Crystal; Space group; Functional; Electronic specific heat coefficient γ [mJ/(mol K²)]
SiTc; #198; PBEsol with the coupling to phonons; 4.77